Calculated properties

LaH3 (Fm-3m); DFT-PBEsol; bulk modulus: 86 GPa [measured: bulk modulus 90 GPa]
B3 ZnO; DFT (r2SCAN) (remark: doubtful: it includes the strain energy of another functional's geometry); energy relative to wurtzite: 9.65 meV per atom
Cs6PtO2 (P-31m); r2SCAN+rVV10; average volume per atom: 37.4 Å^3/atom
Fe₂Cr₃O₁₂ (R32); r2SCAN+U; largest site-resolved magnetic moment: 3.98 μB; magnetisation μ_0M: 0.00 T; energetic preference for ferromagnetism over the lowest-lying alternative ordering: -4 meV per magnetic atom